Computed values

Compound  Symmetry  Functional  Theoretical least direct gap [eV]  Density [g/cm³]  Energy above competing phases [meV/atom]
NaHfPS  R3m  DFT-HSE06  2.32  5.30  63